We ran PBE on InGaSTe (Pm) and found that its volume of the conventional unit cell is 248.3 Å³ and its number of formula units Z is 2.
We ran LDA on AlBNAs (P-6m2) and found that its cell volume V (4 atoms) is 59.53 Å³.
When wurtzite ZnS is calculated with PET-OMAD-S (machine-learned potential), the conventional cell volume is 76.91 Å³, the number of atoms in the cell is 4 and the volume per atom is 19.23 Å³.
When ordered Cd0.5Hg0.5S (Pmc21) is calculated with SCAN+rVV10, the conventional cell volume (8 atoms) is 202.0 Å³ and the volume per atom is 25.25 Å³.
When ludlockite PbFe4As10O22 is calculated with r2SCAN+U+rVV10, the cell volume V (Z = 2) is 1091 Å³.
We ran r2SCAN on Sr2YTaO6 (P21/c) and found that its unit cell volume is 281.8 Å³, its number of formula units Z is 2 and its volume per atom is 14.09 Å³.
We ran MACE-MPA-0 (machine-learned potential) on SiC2O6 (C222) and found that its unit cell volume is 183.0 Å³ and its number of atoms in the cell is 18.
We ran PBEsol on zirconium nickel silicide (ZrNi2Si) (P63/mmc) and found that its unit cell volume is 108.3 Å³ and its number of formula units Z is 2.
We ran PBEsol on fluorite-type SrCl2 (Fm-3m) and found that its unit cell volume (12 atoms) is 329.6 Å³.
When intermetallic PtCu6 (P-1) is calculated with MACE-MPA-0 (machine-learned potential), the unit cell volume is 88.52 Å³, the number of formula units Z is 1 and the volume per atom is 12.65 Å³.
When magnesium indium aluminum selenide (MgInAlSe4) (I-4) is calculated with PBEsol, the cell volume is 373.9 Å³ and the number of atoms in the cell is 14.
We ran HSE06+D3 on C5H7F2N5 (Pnma) and found that its unit-cell volume (Z = 4) is 687.1 Å³.
When scandium chromium oxide (Sc7CrO12) (C2/c) is calculated with HSE06, the volume of the conventional unit cell (80 atoms) is 928.0 Å³.
We ran SevenNet-l3i5 (machine-learned potential) on intermetallic VRuPt2 (P4/mmm) and found that its conventional cell volume is 57.90 Å³ and its number of formula units Z is 1.
When Ba4SbCl5 (Immm) is calculated with MACE-MPA-0 (machine-learned potential), the volume of the conventional unit cell is 781.2 Å³ and the number of formula units Z is 2.
We ran r2SCAN+U on rubidium manganese fluoride (Rb5Mn3F14) (I4/mmm) and found that its cell volume is 774.4 Å³, its number of formula units Z is 2 and its volume per atom is 17.60 Å³.
When mercury tin bismuth phosphide (HgSnBiP) (I212121) is calculated with PBEsol, the unit-cell volume is 486.1 Å³ and the number of atoms in the cell is 16.
We ran PBEsol on Zr3TaAl2C2 (P-3m1) and found that its volume of the unit cell (Z = 2) is 259.7 Å³.
We ran r2SCAN+D3(BJ)-ATM on strontium hafnium oxide (Sr2HfO4) (Pbam) and found that its unit-cell volume (Z = 2) is 206.2 Å³.
When B2 AgSc (Pm-3m) is calculated with MS2, the volume of the conventional unit cell is 39.55 Å³ and the number of formula units Z is 1.
When Ti3S3Se2Te (P3m1) is calculated with rev-vdW-DF2, the conventional cell volume (Z = 1) is 189.3 Å³.
When intermetallic PtAl7 (P2/m) is calculated with HSEsol+SOC, the unit cell volume is 122.9 Å³, the number of formula units Z is 1 and the volume per atom is 15.36 Å³.
We ran r2SCAN on Ti2S3 (Cc) and found that its volume of the unit cell (40 atoms) is 701.2 Å³.
We ran r2SCAN on intermetallic La2MgCoAl (P4/mmm) and found that its unit cell volume is 132.8 Å³ and its number of formula units Z is 1.
When intermetallic ZrSn2Ga (I4/mmm) is calculated with OFR2, the cell volume V is 169.1 Å³ and the number of atoms in the cell is 8.
When inverse spinel Cd2SnO4 (Imma) is calculated with PBE, the volume of the conventional unit cell (28 atoms) is 410.7 Å³ and the volume per atom is 14.67 Å³.
When Ti9PbSi2C6 (P-3m1) is calculated with r2SCAN, the conventional cell volume is 226.6 Å³ and the number of atoms in the cell is 18.
We ran r2SCAN on SrCdOSe (P63mc) and found that its unit cell volume (8 atoms) is 184.9 Å³.
When titanium tantalum carbide (Ti4TaC5) (R-3m) is calculated with GFN1-xTB (tight binding), the cell volume (hexagonal axes) is 280.5 Å³, the number of formula units Z is 3 and the volume per atom is 9.350 Å³.
We ran rVV10 on SnTiS2Se2 (P3m1) and found that its cell volume is 140.1 Å³, its number of formula units Z is 1 and its volume per atom is 23.35 Å³.
When In2AlP2As (Cm) is calculated with PBEsol, the unit cell volume is 293.0 Å³ and the number of atoms in the cell is 12.
When AgInSn3 (C2/m) is calculated with SevenNet-0 (machine-learned potential), the unit-cell volume is 543.3 Å³, the number of atoms in the cell is 20 and the volume per atom is 27.17 Å³.